{"formula": "ordered Hg0.75Mg0.25S0.25Se0.75", "sg": "Pm", "xc": "SOGGA11", "volume of the conventional unit cell [Å³]": 243.1, "number of atoms in the cell": 8}
{"formula": "V2B", "sg": "I4/mcm", "xc": "r2SCAN", "cell volume [Å³]": 125.2, "number of formula units Z": 4}
{"formula": "TiMnIrSn", "sg": "F-43m", "xc": "mBEEF", "volume of the unit cell [Å³]": 233.2, "number of formula units Z": 4, "volume per atom [Å³]": 14.58}
{"formula": "SnC7", "sg": "Cm", "xc": "PET-OMat-S (machine-learned potential)", "cell volume V [Å³]": 171.3, "number of formula units Z": 2}